First-principles data

Task: estimate the BLYP result for L12 MnPt$_3$ in #221.
Answer: volume of the conventional unit cell (4 atoms) 64.13 Å³

Q: What does PBE0 give for tetragonal WOCl$_4$ in #79?
A: The volume of the conventional unit cell (Z = 2) is 368.6 Å³.

Task: estimate the DFT-PBEsol result for orthorhombic SnO$_2$ in #61.
Answer: volume of the conventional unit cell 306.5 Å³ and number of atoms in the cell 24

Task: estimate the DFT-r2SCAN result for orthorhombic Y$_3$ScS$_6$ in #58.
Answer: volume of the conventional unit cell 841.2 Å³ and number of atoms in the cell 40

Q: What does DFT-r2SCAN give for Ru2CoAl4 in P4/mmm?
A: The volume of the conventional unit cell is 98.35 Å³ and the number of formula units Z is 1.

Q: What does DFT-PBEsol give for tetragonal SnGeSb$_2$ in #122?
A: The volume of the conventional unit cell is 408.4 Å³, the number of formula units Z is 4 and the volume per atom is 25.52 Å³.

Task: estimate the DFT-r2SCAN result for MgLaSc2Pt2 in C2/m.
Answer: volume of the conventional unit cell 264.1 Å³ and number of formula units Z 2

Task: estimate the DFT-r2SCAN result for Y4PtAl3 in Pmm2.
Answer: volume of the conventional unit cell 193.0 Å³ and number of atoms in the cell 8